Calculated properties

Formula & Space group & Case & Functional & Remark & Result \\
\hline
SrAl$_{2}$S$_{4}$ & No. 66 & (023) surface plane, outermost layer AlS, subsurface S, from the bulk band edges & HSE & - & CBM depth below vacuum 1.95 eV \\
K$_{2}$Sn$_{5}$Cl$_{12}$ & No. 12 & - & r2SCAN+rVV10 & - & energy above the convex hull 69 meV per atom; cohesive energy (E$_{coh}$) 3.24 eV atom⁻¹; theoretical density 3.32 g cm⁻³; spin-orbit-corrected formation energy per atom -1.391 eV atom⁻¹ \\
CoIr$_{2}$ & No. 139 & - & r²SCAN & - & ε″ (interband, 0.5 eV) 177; ε″ (interband, 0.75 eV) 132; ε″ (interband, 1 eV) 85; ε″ (interband, 1.25 eV) 60; ε″ (interband, 1.5 eV) 48; ε″ (interband, 2 eV) 35 \\
MgHg2CdTe4 & I-42m & Pm on Hg's site, in the growth that favours it most & r2SCAN+rVV10 with HSE06 band edges & - & defect formation enthalpy with the Fermi energy at midgap 1.10 eV \\
Ca2BiSbO6 & R-3 & - & HSE & - & lattice constant a 5.868 Å; unit-cell edge length c 14.17 Å; theoretical density 5.975 g cm⁻³; mean NN distance 2.096 Å \\
CoMo$_{3}$ & No. 71 & +1% axial strain along [001] at fixed cross-section & GGA-PBEsol & - & lowest ω$_{opt}$(Γ) (< 0 if imaginary) 122.5 cm⁻¹ \\
Pb$_{3}$Sn$_{2}$Se$_{5}$ & No. 166 & (11$\bar{2}$0) surface plane, 4.3 Å thin film & GGA-PBEsol & - & theoretical lowest direct bandgap 1.277 eV \\
BaAg2SiSe4 & I-42m & (101) surface, ending in half a plane of Ba over Se, from the bulk band edges & r2SCAN+rVV10 & - & CBM depth below vacuum 2.55 eV \\
CuNiF$_{5}$ & No. 71 & - & r2SCAN+U & - & effective mass of holes in the c direction 2.6 m_e; hole effective mass along b 18 m_e \\
TiNbAlC & No. 164 & - & r²SCAN & - & average Ti Bader charge 1.45 e; average Nb Bader charge 1.02 e; average Al Bader charge -0.52 e; average C Bader charge -1.95 e \\
RbKZrO$_{3}$ & No. 15 & - & HSE & - & theoretical minimum vertical gap between the valence and conduction bands 4.96 eV; theoretical E$_{g}$ (with SOC) 4.96 eV \\
ScNb2Ge2 & P4/mbm & - & r²SCAN & - & unsigned quadrupole coupling constant (QCC) of Nb 7.14 MHz; highest zero-field quadrupole resonance frequency of the Nb nuclei 1.19 MHz; principal component of the electric field gradient at the germanium site 5.57 ×10²¹ V/m²; asymmetry parameter η of the Ge EFG tensor 0.26; unsigned quadrupole coupling constant (QCC) of Ge 26.4 MHz; highest zero-field quadrupole resonance frequency of the Ge nuclei 4.37 MHz \\
LiTi$_{2}$CO$_{2}$ & No. 164 & - & r²SCAN & - & theoretical E$_{gap}$ 0.00 eV \\
ZnSnP$_{4}$O$_{12}$ & No. 15 & - & r²SCAN & - & bulk modulus 41.6 GPa \\
zinc oxide (0001)A [P6$_{3}$mc] covered by calcium fluoride (111) [Fm$\bar{3}$m] & - & - & r2SCAN+rVV10 with HSE06 band edges & - & band offset VBM(film) − VBM(substrate) -1.58 eV; band offset CBM(film) − CBM(substrate) 5.39 eV \\
Ba$_{2}$PaP$_{3}$ & No. 12 & - & HSE & - & theoretical minimum vertical gap between the valence and conduction bands 1.30 eV; theoretical E$_{g}$ (with SOC) 1.15 eV; theoretical smallest same-k valence-to-conduction gap with SOC 1.28 eV \\
Be$_{2}$HgZnSe$_{4}$ & No. 8 & - & GGA-PBEsol & - & harmonic average of the effective mass of holes over crystal directions 0.277 m_e; VRH shear modulus G 29.83 GPa; Hill Young's modulus E$_{H}$ 77.63 GPa; Poisson's ratio (Voigt–Reuss–Hill average) 0.301; speed of sound (longitudinal, polycrystalline) 4.200 km/s \\
La$_{6}$FeGe$_{2}$S$_{14}$ & No. 143 & - & r²SCAN & - & V/N 23.6 Å^3/atom \\
InAl5PAs5 & P3m1 & - & GGA-PBEsol & - & electron effective mass m* 0.41 m_e \\
SrMg$_{2}$In$_{9}$ & No. 123 & - & r²SCAN & - & elastic stiffness C11 58.8 GPa; elastic stiffness C12 31.5 GPa; elastic stiffness C13 35.3 GPa; elastic stiffness C33 57.7 GPa; elastic stiffness C44 10.3 GPa; elastic stiffness C66 16.2 GPa \\
Sr$_{2}$SbO$_{2}$Se$_{2}$ & No. 12 & 121Sb Mössbauer spectrum & r²SCAN & - & Sb isomer shift δ (vs. InSb) -2.88 mm/s; electric quadrupole interaction parameter eQV_zz for antimony 5.54 mm/s; principal component of the electric field gradient at the antimony site -12.6 ×10²¹ V/m²; asymmetry parameter η of the Sb EFG tensor 0.26 \\
SrYMnS$_{4}$ & No. 2 & - & r²SCAN & - & Weiss temperature -131 K \\
La$_{5}$Nb$_{2}$O$_{12}$ & No. 12 & - & r²SCAN & without LO-TO splitting & highest phonon wavenumber at q = 0 (without LO–TO splitting) 711 cm⁻¹ \\
MgHgZn$_{2}$S$_{4}$ & No. 156 & - & r²SCAN & - & lowest ω$_{opt}$(Γ) (< 0 if imaginary) 31.07 cm⁻¹ \\
Ta$_{2}$Mn & No. 140 & - & HSE & - & speed of sound (longitudinal, polycrystalline) 4.176 km/s; aggregate shear-wave velocity V$_{S}$ 2.304 km/s; Debye temperature Θ$_{D}$ from the average sound velocity 298.3 K \\
NaIO$_{3}$ & No. 62 & at a temperature of 300 K & r²SCAN & - & frequency at which the normalised accumulated lattice thermal conductivity reaches 50% 52 cm⁻¹; frequency at which the normalised accumulated lattice thermal conductivity reaches 90% 177 cm⁻¹ \\
SrMgSnSe$_{4}$ & No. 43 & - & r2SCAN+rVV10 & - & electron effective mass m* 1.80 m_e \\
CuMgRhF$_{6}$ & No. 102 & - & HSE & - & theoretical minimum vertical gap between the valence and conduction bands 1.38 eV; theoretical E$_{g}$ (with SOC) 1.34 eV \\
Dy$_{2}$AlGe$_{2}$ & No. 127 & - & r²SCAN & - & real dielectric function ε$_{1}$(633 nm) 12; ε$_{2}$ at 633 nm 27 \\
FeCr2O8(NO2) & C2/m & - & r2SCAN+U+rVV10 & - & AFM–PM transition temperature T$_{N}$ 9.1 K; MFA critical temperature T$_{c}$ 24 K; Weiss temperature -30 K; magnon energy bandwidth 2.8 meV; fastest spin-wave speed 1.8 km/s \\
Pnma PtSi(011) on Pm-3m LiTl(100) & - & - & r2SCAN+rVV10 & - & W$_{sep}$ 1.90 J/m2; minimum interfacial distance 2.50 Å; contact potential difference Φ(film) − Φ(substrate) 2.29 eV \\
Ta$_{3}$V$_{3}$Ir$_{2}$ & No. 155 & - & r²SCAN & - & bulk resistivity times mean free path along the axis where the product is largest 16.2 ×10⁻¹⁶ Ω m² \\